Calculated properties

[derived from the RPA on formation and cohesion (on r2SCAN's orbitals)] β-B2O3: formation energy per O atom by the RPA = -4.30 eV